HfTiNS [R3m] by r2SCAN+rVV10 => conventional cell volume (hexagonal axes, Z = 3) 157.9 Å³
Pb2BiVO6 [P4/mmm] by GGA-PBEsol (remark: not the ground state) => conventional cell volume 140.4 Å³, number of atoms in the cell 10
CaRh2O6 [P-31m] by DFT-LDA (remark: doubtful) => conventional cell volume (Z = 1) 105.9 Å³
Mn3Fe2O8 [C2/m] by r2SCAN+U => conventional cell volume 271.2 Å³, number of atoms in the cell 26, volume per atom 10.43 Å³
HoAgSeS [P3m1] by r2SCAN+rVV10 => conventional cell volume 97.04 Å³, number of atoms in the cell 4, volume per atom 24.26 Å³
C22H16Cd3N30S6 [P-1] by r2SCAN+rVV10 => conventional cell volume 967.9 Å³, number of atoms in the cell 77
Cs2CuH3 [P6_3/mmc] by HSEsol => conventional cell volume (12 atoms) 289.2 Å³
ordered Sc0.5Ga0.5N [P3m1] by MACE-MPA-0 (machine-learned potential) => conventional cell volume 52.36 Å³, number of atoms in the cell 4
Pt3CuSi6 [R-3m] by PET-OMat-S (machine-learned potential) => conventional cell volume (hexagonal axes) 480.6 Å³, number of formula units Z 3, volume per atom 16.02 Å³
C28H18P6 [P-1] by r2SCAN+D3(BJ) => conventional cell volume 625.9 Å³, number of atoms in the cell 52
RbKGe2H6 [Pm] by GAM => conventional cell volume 194.0 Å³, number of formula units Z 1
Ba2LuBiO6 [C2/m] by r²SCAN => conventional cell volume 311.4 Å³, number of atoms in the cell 20